formula & space group & functional & result \\
\hline
Ti$_3$N & P6$_3$/mmc, No. 194 & r²SCAN & unit-cell volume 108.9 Å³; number of formula units Z 2; volume per atom 13.61 Å³ \\
LaZrF7 & P21 & r²SCAN & unit-cell volume 313.7 Å³; number of formula units Z 2; volume per atom 17.43 Å³ \\
ZrMo$_2$O$_8$ & P$\bar{3}$m1, No. 164 & r²SCAN+rVV10 & unit cell volume (Z = 1) 167.9 Å³; volume per atom 15.26 Å³ \\
ScGa$_3$O$_6$ & Cm, No. 8 & GFN1-xTB (tight binding) & cell volume 206.7 Å³; number of atoms in the cell 20 \\
DyY$_3$S$_6$ & P2$_1$/m, No. 11 & r²SCAN+rVV10 & conventional cell volume 459.0 Å³; number of formula units Z 2 \\
CaCO$_3$ & P6$_3$22, No. 182 & optB86b-vdW & volume of the unit cell 124.2 Å³; number of formula units Z 2 \\
ordered PbSe0.125S0.125Te0.75 & P-1, #2 & r²SCAN & conventional cell volume (16 atoms) 528.8 Å³ \\
AuCu2Ti & F-43m & EAM (force field) & volume of the unit cell (Z = 4) 240.2 Å³; volume per atom 15.02 Å³ \\